Simulation summary

[GGA-PBEsol] Ga2Al3P2Sb3 (R3m, #160), neutral Ga vacancy (site 1 of 2), 40 atoms per supercell (remark: doubtful): net spin moment of the cell = 0.255 μB, largest spin moment on one atom = 0.063 μB
[GGA-PBEsol] PdFeCl4 (I-4), neutral Pd vacancy, 24-atom cell: net spin moment of the cell = 18 μB, largest spin moment on one atom = 3.485 μB
[r²SCAN] Ba3NiN2O (P4/mmm, #123), P incorporated on the N sublattice, 1 out of 8 (remark: doubtful): net spin moment of the cell = 7.997 μB
[GGA-PBEsol] johachidolite (CaAlB3O7), neutral Al vacancy, 48 atoms per supercell: net spin moment of the cell = 3 μB, largest spin moment on one atom = 0.496 μB